DFT results

r2SCAN+SOC run on monoclinic sodium copper oxide NaCuO2 (#12), holes in the valence band (remark: The undoped crystal's own electrons and holes change the coefficient by 10 μV/K or more up to 10¹⁸ per cm³ at 600 K and up to 10¹⁹ at 900 K, and the second set's often at heavier doping and lower temperature too. Those values, of which some even have their sign reversed, hang on the gap, and on giving electrons and holes the same relaxation time. r2SCAN usually makes a gap too narrow. HSE06 gives these bands a gap of 2.52 eV) finished: Seebeck coefficient at 900 K (doping 1e+18 per cm³) = -236 μV/K, Seebeck coefficient at 900 K (doping 1e+19 per cm³) = 227 μV/K, Seebeck coefficient at 900 K (doping 1e+20 per cm³) = 485 μV/K, Seebeck coefficient at 900 K (doping 1e+21 per cm³) = 296 μV/K
r2SCAN+SOC run on rhombohedral magnesium hafnium oxide MgHfO3 (#148), holes in the valence band finished: Seebeck coefficient at 900 K (doping 1e+18 per cm³) = 906 μV/K, Seebeck coefficient at 900 K (doping 1e+19 per cm³) = 708 μV/K, Seebeck coefficient at 900 K (doping 1e+20 per cm³) = 510 μV/K, Seebeck coefficient at 900 K (doping 1e+21 per cm³) = 311 μV/K
r2SCAN+SOC run on orthorhombic GeO (#29), holes in the valence band finished: Seebeck coefficient at 900 K (doping 1e+18 per cm³) = 641 μV/K, Seebeck coefficient at 900 K (doping 1e+19 per cm³) = 443 μV/K, Seebeck coefficient at 900 K (doping 1e+20 per cm³) = 248 μV/K, Seebeck coefficient at 900 K (doping 1e+21 per cm³) = 86 μV/K
HSE06+SOC run on orthorhombic La2TeO6 (#19), holes in the valence band (remark: The holes are so heavy that they may hop rather than move in bands, which the calculation assumes) finished: Seebeck coefficient at 900 K (doping 1e+18 per cm³) = 831 μV/K, Seebeck coefficient at 900 K (doping 1e+19 per cm³) = 632 μV/K, Seebeck coefficient at 900 K (doping 1e+20 per cm³) = 434 μV/K, Seebeck coefficient at 900 K (doping 1e+21 per cm³) = 235 μV/K
HSE06+SOC run on orthorhombic Ag2SiTe2Se (#36), holes in the valence band finished: Seebeck coefficient at 900 K (doping 1e+18 per cm³) = 634 μV/K, Seebeck coefficient at 900 K (doping 1e+19 per cm³) = 462 μV/K, Seebeck coefficient at 900 K (doping 1e+20 per cm³) = 270 μV/K, Seebeck coefficient at 900 K (doping 1e+21 per cm³) = 111 μV/K
r2SCAN+SOC run on tetragonal barium zirconium titanium oxide Ba8ZrTi7O24 (#107), holes in the valence band finished: Seebeck coefficient at 900 K (doping 1e+18 per cm³) = 757 μV/K, Seebeck coefficient at 900 K (doping 1e+19 per cm³) = 558 μV/K, Seebeck coefficient at 900 K (doping 1e+20 per cm³) = 360 μV/K, Seebeck coefficient at 900 K (doping 1e+21 per cm³) = 166 μV/K
HSE06+SOC run on rhombohedral lutetium bismuth oxide LuBiO2 (#166), holes in the valence band finished: Seebeck coefficient at 900 K (doping 1e+18 per cm³) = -2 μV/K, Seebeck coefficient at 900 K (doping 1e+19 per cm³) = -2 μV/K, Seebeck coefficient at 900 K (doping 1e+20 per cm³) = -2 μV/K, Seebeck coefficient at 900 K (doping 1e+21 per cm³) = -3 μV/K
r2SCAN+SOC run on LaGaTiO5 (C2/c), holes finished: Seebeck coefficient at 900 K (doping 1e+18 per cm³) = 823 μV/K, Seebeck coefficient at 900 K (doping 1e+19 per cm³) = 625 μV/K, Seebeck coefficient at 900 K (doping 1e+20 per cm³) = 426 μV/K, Seebeck coefficient at 900 K (doping 1e+21 per cm³) = 230 μV/K
r2SCAN+SOC run on BiScTe3 (R3m), holes (remark: The undoped crystal's own electrons and holes change the coefficient by 10 μV/K or more up to 10¹⁹ per cm³ at 300 K, up to 10¹⁹ at 600 K and up to 10²⁰ at 900 K, and the second set's often at heavier doping and lower temperature too. Those values hang on the gap, and on giving electrons and holes the same relaxation time. r2SCAN usually makes a gap too narrow. HSE06 gives these bands a gap of 0.02 eV) finished: Seebeck coefficient at 900 K (doping 1e+18 per cm³) = 33 μV/K, Seebeck coefficient at 900 K (doping 1e+19 per cm³) = 60 μV/K, Seebeck coefficient at 900 K (doping 1e+20 per cm³) = 160 μV/K, Seebeck coefficient at 900 K (doping 1e+21 per cm³) = 77 μV/K
r2SCAN+SOC run on La4Ge3 (I-43d), electrons (remark: The undoped crystal's own electrons and holes change the coefficient by 10 μV/K or more up to 10²⁰ per cm³ at 300 K, up to 10²⁰ at 600 K and up to 10²¹ at 900 K, and the second set's often at heavier doping and lower temperature too. Those values, of which some even have their sign reversed, hang on the overlap, and on giving electrons and holes the same relaxation time. r2SCAN can close a real gap. HSE06 gives these bands no gap) finished: Seebeck coefficient at 900 K (doping 1e+18 per cm³) = 40 μV/K, Seebeck coefficient at 900 K (doping 1e+19 per cm³) = 37 μV/K, Seebeck coefficient at 900 K (doping 1e+20 per cm³) = -5 μV/K, Seebeck coefficient at 900 K (doping 1e+21 per cm³) = -136 μV/K
HSE06+SOC run on beta-SrCN2 (#166), electron carriers finished: Seebeck coefficient at 900 K (doping 1e+18 per cm³) = -568 μV/K, Seebeck coefficient at 900 K (doping 1e+19 per cm³) = -370 μV/K, Seebeck coefficient at 900 K (doping 1e+20 per cm³) = -183 μV/K
HSE06+SOC run on cubic gallium aluminum antimonide GaAl3Sb4 (#215), holes in the valence band finished: Seebeck coefficient at 900 K (doping 1e+18 per cm³) = 564 μV/K, Seebeck coefficient at 900 K (doping 1e+19 per cm³) = 385 μV/K, Seebeck coefficient at 900 K (doping 1e+20 per cm³) = 201 μV/K, Seebeck coefficient at 900 K (doping 1e+21 per cm³) = 81 μV/K